DFT results

* PtNi2Co3 (P4/mmm): PBEsol+DMFT γel 154.14 mJ/(mol K²)
* Ni2Pt (Pnma): r²SCAN E_hull 6 meV per atom, cohesive energy of the solid 5.09 eV atom⁻¹, electronic density of states at the Fermi level N(EF) 1.12 per eV per atom, γ_band 7.95 mJ/(mol K²), calculated density 14.03 g cm⁻³, formation energy per atom including spin-orbit coupling -0.093 eV atom⁻¹
* Rh4IrAl5 (P4/mmm): r²SCAN E_hull 1 meV per atom, cohesive energy of the solid 5.83 eV atom⁻¹, electronic density of states at the Fermi level N(EF) 0.22 per eV per atom, γ_band 5.2 mJ/(mol K²), calculated density 9.26 g cm⁻³, formation energy per atom including spin-orbit coupling -1.133 eV atom⁻¹
* LaIr6Ge6 (P6/mmm): r²SCAN E_hull 203 meV per atom, cohesive energy of the solid 5.72 eV atom⁻¹, electronic density of states at the Fermi level N(EF) 0.24 per eV per atom, γ_band 7.4 mJ/(mol K²), calculated density 13.47 g cm⁻³, formation energy per atom including spin-orbit coupling -0.310 eV atom⁻¹
* WGe2 (tungsten digermanide) (I4/mmm): r²SCAN CV at 50 K 16.2 J/(mol K), CV at 100 K 45.6 J/(mol K), CV at 200 K 65.1 J/(mol K), CV at 298 K 70.2 J/(mol K), CV at 600 K 73.8 J/(mol K), CV at 1000 K 74.4 J/(mol K)
* Cu2SiSe4 (I-42m), +0.8% biaxial strain in the (110) plane: PBEsol+DMFT γel 13.811 mJ/(mol K²)
* Ba2Mn2O5 (Imma): r²SCAN+U E_hull 76 meV per atom, electronic density of states at the Fermi level N(EF) 0.10 per eV per atom, γ_band 2.25 mJ/(mol K²), calculated density 5.79 g cm⁻³
* ScHf2Pt9 (P4/mmm): r²SCAN E_hull 0.0 meV per atom, cohesive energy of the solid 6.81 eV atom⁻¹, electronic density of states at the Fermi level N(EF) 0.32 per eV per atom, γ_band 8.9 mJ/(mol K²), calculated density 18.7 g cm⁻³, formation energy per atom including spin-orbit coupling -1.128 eV atom⁻¹
* MgLaRhSi2 (I-4m2), (100) facet, 4.1 Å thick film: PBEsol+DMFT γel 7.980 mJ/(mol K²)
* BaZrPd2Sb2 (P-3m1), +1.5% biaxial strain parallel to (0001): PBEsol+DMFT γel 4.920 mJ/(mol K²)
* Ag2MgSiS4 (I-42m): r²SCAN vibrational entropy at 50 K 45.6 J/(mol K), vibrational entropy at 100 K 100.0 J/(mol K), vibrational entropy at 200 K 190.4 J/(mol K), vibrational entropy at 298 K 256.8 J/(mol K), vibrational entropy at 600 K 387.2 J/(mol K), vibrational entropy at 1000 K 487.2 J/(mol K)
* Cu4O3 (I41/amd): r²SCAN vibrational entropy at 50 K 18.9 J/(mol K), vibrational entropy at 100 K 56.7 J/(mol K), vibrational entropy at 200 K 121.1 J/(mol K), vibrational entropy at 298 K 172.2 J/(mol K), vibrational entropy at 600 K 280.0 J/(mol K), vibrational entropy at 1000 K 365.4 J/(mol K)
* Al19Si12.8Hf4.7O63.5 glass: r²SCAN+rVV10 (remark: a learned potential made the glass) vibrational entropy at 300 K 1.77 k_B per atom, zero-point energy (ZPE) 92.7 meV per atom
* Ba2Mn2As2O (C2/m): r²SCAN CV at 50 K 60.2 J/(mol K), CV at 100 K 116.2 J/(mol K), CV at 200 K 153.3 J/(mol K), CV at 298 K 163.8 J/(mol K), CV at 600 K 171.5 J/(mol K), CV at 1000 K 173.6 J/(mol K)
* Ba3CaSn3 (Cmcm): r²SCAN E_hull 63 meV per atom, cohesive energy of the solid 3.34 eV atom⁻¹, electronic density of states at the Fermi level N(EF) 0.12 per eV per atom, γ_band 1.96 mJ/(mol K²), calculated density 4.86 g cm⁻³, formation energy per atom including spin-orbit coupling -0.777 eV atom⁻¹
* Pt5Ni4Ag (P4/mmm): PBEsol+DMFT γel 63.95 mJ/(mol K²)
* HfPd14In (P4/mmm): r²SCAN E_hull 28 meV per atom, cohesive energy of the solid 4.49 eV atom⁻¹, electronic density of states at the Fermi level N(EF) 0.84 per eV per atom, γ_band 31.5 mJ/(mol K²), calculated density 12 g cm⁻³, formation energy per atom including spin-orbit coupling -0.355 eV atom⁻¹
* La2Pd4Pt2Si (I4/mmm): r²SCAN E_hull 35 meV per atom, cohesive energy of the solid 5.43 eV atom⁻¹, electronic density of states at the Fermi level N(EF) 0.37 per eV per atom, γ_band 7.92 mJ/(mol K²), calculated density 10.96 g cm⁻³, formation energy per atom including spin-orbit coupling -0.934 eV atom⁻¹
* half-Heusler TaRuSb: r²SCAN vibrational entropy at 50 K 7.5 J/(mol K), vibrational entropy at 100 K 30.0 J/(mol K), vibrational entropy at 200 K 69.6 J/(mol K), vibrational entropy at 298 K 96.9 J/(mol K), vibrational entropy at 600 K 147.6 J/(mol K), vibrational entropy at 1000 K 185.4 J/(mol K)
* Zr25.7Mg11.5O62.8 glass: r²SCAN+rVV10 (remark: a learned potential made the glass) vibrational entropy at 300 K 2.18 k_B per atom, zero-point energy (ZPE) 69.0 meV per atom
* TaRuSi (P21/m), (010) facet, 3.7 Å thick film: PBEsol+DMFT γel 4.872 mJ/(mol K²)
* Ni2Sn3, slab model of the (0001) surface, about 12 Å thick, with indium in place of the outermost tin: PBEsol+DMFT γel 4.320 mJ/(mol K²)
* Mn2CoAl (F-43m): r²SCAN vibrational entropy at 50 K 3.6 J/(mol K), vibrational entropy at 100 K 21.2 J/(mol K), vibrational entropy at 200 K 64.0 J/(mol K), vibrational entropy at 298 K 97.6 J/(mol K), vibrational entropy at 600 K 162.8 J/(mol K), vibrational entropy at 1000 K 213.2 J/(mol K)
* Nb3Rh (Pm-3n): r²SCAN CV at 50 K 25.2 J/(mol K), CV at 100 K 64.0 J/(mol K), CV at 200 K 88.0 J/(mol K), CV at 298 K 94.4 J/(mol K), CV at 600 K 98.4 J/(mol K), CV at 1000 K 99.2 J/(mol K)